{"formula": "calcite LuBO3", "sg": "R-3c, No. 167", "xc": "PBEsol, at the ground state's structure", "estimated depth of the Ce³⁺ 5d level below the conduction band edge [eV]": 0.98}